Simulation summary

Y4Sc3 (C2/m) was studied in r2SCAN, where its DOS at the Fermi level equals 1.21 per eV per atom.
Hf on In's site next to a vacancy of Zn in InGaZnO4 (P2/m) (an ordered alloy) was studied in HSE06 (remark: the host may rearrange around Hf_In–v_Zn(+1)), where its total magnetization for charge state q = +1 equals 0 μ_B.
Within r2SCAN+SOC, cubic BiRhSe (No. 198) (remark: The undoped crystal's own electrons and holes change the coefficient by 10 μV/K or more up to 10¹⁸ per cm³ at 300 K, up to 10¹⁹ at 600 K and up to 10²⁰ at 900 K, and the second set's often at heavier doping and lower temperature too. Those values hang on the gap, and on giving electrons and holes the same relaxation time. r2SCAN usually makes a gap too narrow. HSE06 gives these bands a gap of 0.54 eV) is found to have an intrinsic carrier concentration n$_{i}$ at T = 300 K of 1.2e+17 per cm³, an intrinsic carrier concentration n$_{i}$ at T = 600 K of 8.8e+18 per cm³ and an intrinsic carrier concentration n$_{i}$ at T = 900 K of 5.1e+19 per cm³.
Within r2SCAN, tetragonal La$_{2}$Sc$_{2}$Ge$_{2}$O (No. 139) is found to have an atomic volume of 21.9 Å3/atom.
tetragonal Nb$_{2}$OsNiSn$_{2}$ (No. 122) was studied in PBEsol, where its atomic volume equals 18.6 Å3/atom.
C19H16ClRh (C2) was studied in r2SCAN+rVV10, where its mean Rh Bader volume equals 18.3 Å^3, its mean C Bader volume equals 10.4 Å^3, its mean H Bader volume equals 6.8 Å^3 and its mean Cl Bader volume equals 29.0 Å^3.
Within r2SCAN, NaLa2RhO6 (P21/c) is found to have a magnetic polarization J of 0.18 T.
Within r2SCAN, KNaNdNbO5 (P4/nmm) is found to have a position of the strongest infrared absorption band of 362 cm⁻¹, an integrated intensity of the strongest infrared absorption band of 1752 km/mol, a total intensity of the IR-active modes of 5963 km/mol and an ω$_{LO}$,max of 850 cm⁻¹.
tetragonal Li$_{6}$WN$_{4}$ (No. 137) (at a temperature of 600 K) was studied in r2SCAN, where its κ$_{L}$ along a in a single 100 nm grain equals 3.3 W m-1 K-1, its lattice contribution to the thermal conductivity along b within one grain of size 100 nm equals 3.3 W m-1 K-1 and its intragrain lattice thermal conductivity along c for a grain size of 100 nm equals 3.7 W m-1 K-1.
Within r2SCAN, Rh4Ge3Sb (Pm) is found to have a G-modulus of 71.2 GPa, an E of 187 GPa, a Poisson's ratio of 0.31, a crystal density of 9.70 g/cm^3, a bulk modulus of 163 GPa and an elastic anisotropy (universal index) of 0.61.
Within r2SCAN, rhombohedral MgFe$_{6}$Ge$_{4}$ (No. 166) is found to have a ρλ figure of merit along the worst transport axis of 70.1 ×10⁻¹⁶ Ω m².
rhombohedral LiNbCl$_{6}$ (No. 148) was studied in r2SCAN+SOC, where its SOC-induced valence-band spin splitting equals 0.00 meV, its spin-splitting coefficient α$_{VB}$ equals 0.00 eV Å, its energy separation of the spin-split conduction bands equals 0.00 meV and its spin-splitting strength α in the conduction band equals 0.00 eV Å.
Within r2SCAN, cubic V$_{3}$In$_{2}$C (No. 213) is found to have an enthalpy of formation of -0.03 eV/atom.
SrCa4Se5 (C2/m) (at 600 K) was studied in r2SCAN+rVV10, where its phonon thermal conductivity equals 4.2 W m-1 K-1, its κ$_{lat}$ without phonon-isotope scattering equals 4.3 W m-1 K-1, its κ$_{lat}$ (grain size 100 nm) equals 3.1 W m-1 K-1, its phonon thermal diffusivity D$_{ph}$ equals 2.7 mm²/s, its isochoric heat capacity Cv equals 1.53 MJ/(m³ K) and its heat-capacity-weighted anharmonic linewidth-to-frequency ratio in percent equals 2.2.
Within r2SCAN+SOC, CB electrons in rock-salt BaO is found to have a largest ratio of power factor to scattering time at 300 K of 11 ×10¹⁰ W/(m K² s), a largest ratio of power factor to scattering time at 600 K of 30 ×10¹⁰ W/(m K² s) and a largest ratio of power factor to scattering time at 900 K of 55 ×10¹⁰ W/(m K² s).
Within r2SCAN, orthorhombic MgCu$_{2}$Zn$_{10}$ (No. 69) is found to have a DOS at the Fermi level of 0.30 per eV per atom.
YMg3Ni (P21/m) was studied in r2SCAN, where its imaginary part of the dielectric constant due to interband transitions at 3 eV equals 10 and its imaginary part of the dielectric constant due to interband transitions at 5 eV equals 3.5.
trigonal In$_{2}$Ga$_{2}$PAs$_{3}$ (No. 156) (at p = 2 GPa) was studied in HSE06, where its theoretical E$_{gap}$ equals 0.62 eV.
Within r2SCAN+rVV10, triclinic C$_{20}$H$_{14}$CuN$_{10}$O$_{14}$S$_{4}$ (No. 2) is found to have a stiffness coefficient c$_{45}$ of 0.6 GPa, a stiffness coefficient c$_{46}$ of -2.2 GPa and a stiffness coefficient c$_{56}$ of -3.1 GPa.
Within r2SCAN+rVV10 shifted to the HSE06 gap, triclinic C$_{44}$H$_{24}$N$_{4}$ (No. 2) is found to have a theoretical absorption onset relative to the band gap of 0.15 eV, a direct absorption onset at α = 10 μm⁻¹ of 1.79 eV and a η$_{max}$ of an ideal 0.5 μm thick solar cell (direct transitions only) of 14.4 %.
Cs2VTeSe2 (C2/m) was studied in r2SCAN+rVV10 shifted to the HSE06 gap, where its refractive index in the long-wavelength limit equals 2.19, its electronic contribution to the dielectric constant equals 4.81, its index of refraction n for 589 nm light equals 2.46, its long-wavelength birefringence equals 0.347, its Δn(589 nm) equals 0.639 and its direct absorption onset at α = 1 μm⁻¹ equals 2.15 eV.
Within r2SCAN, tetragonal YIr$_{2}$Si$_{2}$ (No. 129) is found to have a vibrational Helmholtz energy A$_{vib}$ at 50 K of 38 meV atom⁻¹, a vibrational Helmholtz energy A$_{vib}$ at 100 K of 35 meV atom⁻¹, a vibrational Helmholtz energy A$_{vib}$ at 200 K of 18 meV atom⁻¹, a vibrational Helmholtz energy A$_{vib}$ at 298 K of -8 meV atom⁻¹, a vibrational Helmholtz energy A$_{vib}$ at 600 K of -131 meV atom⁻¹ and a vibrational Helmholtz energy A$_{vib}$ at 1000 K of -353 meV atom⁻¹.
Within r2SCAN with HSE06 band edges, As on Se's site in Ag3AuSe2 (I4132) (in the growth that favours it most) is found to have a defect formation energy at mid-gap of 0.88 eV.
Interstitial O in a-Te$_{0.3333}$O$_{0.6667}$ was studied in HSE06 (remark: this method missed its lab check; a learned potential made the glass), where its site-to-site standard deviation of the vertical transition level (+1 → 0) relative to the valence band maximum equals 0.54 eV, its site-to-site standard deviation of the vertical transition level (0 → -1) relative to the valence band maximum equals 0.02 eV, its site-to-site standard deviation of the vertical transition level (-1 → 0) relative to the valence band maximum equals 0.27 eV and its site-to-site standard deviation of the vertical transition level (-1 → -2) relative to the valence band maximum equals 0.17 eV.
Valence-band holes in pyrite-type SnO$_{2}$ was studied in r2SCAN+SOC, where its largest ratio of power factor to scattering time at 300 K equals 47 ×10¹⁰ W/(m K² s), its largest ratio of power factor to scattering time at 600 K equals 59 ×10¹⁰ W/(m K² s) and its largest ratio of power factor to scattering time at 900 K equals 61 ×10¹⁰ W/(m K² s).
tetragonal Zn$_{2}$RhCu (No. 99) was studied in r2SCAN, where its basal-plane ρλ equals 10.63 10⁻¹⁶ Ω m² and its c-axis resistivity–mean free path product equals 11.19 10⁻¹⁶ Ω m².
Within r2SCAN, hexagonal ScMgAl (No. 194) is found to have a mean Sc Bader volume of 14.2 Å^3, a mean Mg Bader volume of 7.2 Å^3 and a mean Al Bader volume of 40.2 Å^3.
Within r2SCAN, tetragonal Sr$_{2}$Pd$_{4}$GeSi$_{3}$ (No. 115) is found to have a number of electrons in occupied 3p states per Si atom of 3.0 and an occupied Si 3p band center relative to the Fermi level of -3.10 eV.
orthorhombic YAlSe$_{3}$ (No. 36) (at a temperature of 600 K) was studied in r2SCAN+rVV10, where its median group velocity of heat-carrying phonons along the direction of highest thermal conductivity equals 1.8 km s⁻¹ and its median phonon scattering time for heat-carrying modes in the direction of best heat conduction equals 8.5 ps.
Within r2SCAN, monoclinic LiCd$_{4}$F$_{10}$ (No. 12) is found to have a number of electrons in occupied 4d states per Cd atom of 10, a VBM-referenced center of mass of the occupied Cd 4d partial DOS of -4.56 eV, a number of electrons in occupied 2p states per F atom of 5.7 and a VBM-referenced center of mass of the occupied F 2p partial DOS of -1.64 eV.
Within B3PW91, monoclinic Cs$_{2}$U$_{2}$O$_{7}$ (No. 12) is found to have a theoretical direct gap E$_{g}$,dir of 3.740 eV.
Within r2SCAN, tetragonal LaTa$_{2}$Ru$_{2}$ (No. 139) is found to have a CIE L* of 77, a CIE 1976 a* coordinate of 0.00, a CIE b* of 1 and a C* (CIELAB color) of 1.